formula	symmetry	functional	result
AgO4I	I-42m	MACE-MPA-0+D3(BJ) (machine-learned potential)	volume of the unit cell 196.6 Å³; number of formula units Z 2
SrHfSn₂O₆	F4̄3m	r2SCAN+rVV10	unit-cell volume (Z = 4) 542.2 Å³; volume per atom 13.56 Å³
nickel metasilicate	C2/c	r2SCAN+U	cell volume 429.2 Å³; number of atoms in the cell 40
Rb	Fddd	r²SCAN	unit cell volume (16 atoms) 1557 Å³
Cu₂TiS₂	P3̄m1	r2SCAN+rVV10	volume of the unit cell 75.15 Å³; number of atoms in the cell 5
In₂Ge₂Ga₂Te₃Se₃	Amm2	BEEF-vdW	volume of the conventional unit cell 663.5 Å³; number of formula units Z 2
ordered SnS₀.₅Te₀.₅	Pm	GGA-PBEsol	cell volume V (4 atoms) 116.6 Å³; volume per atom 29.15 Å³
MgIn4As4Se	R3m	PET-OMAD-S+D3(BJ) (machine-learned potential)	unit cell volume (hexagonal axes) 813.0 Å³; number of atoms in the cell 30
LiNaPb₂Br₄Cl₂	P1	r²SCAN	unit cell volume 299.3 Å³; number of formula units Z 1
ordered MnSe₀.₅S₀.₅	R3̄m	r²SCAN	cell volume (hexagonal axes, 12 atoms) 222.5 Å³; volume per atom 18.54 Å³
Ni4Co3V9B18N18Cl32	P3m1	r²SCAN	conventional cell volume 1473 Å³; number of atoms in the cell 84
Ca₂Cu	I4/mmm	TM	unit cell volume (6 atoms) 164.9 Å³